Formula	Space group	Functional	Absorption cross section per unit volume of a small sphere in water from 400 to 700 nm [μm²/μm³]	Absorption cross section per unit volume of a small sphere in water from 700 to 1350 nm [μm²/μm³]
BaSrZn	No. 107	r2SCAN	44	8.0
PrCdTl	No. 194	r2SCAN	13	5.7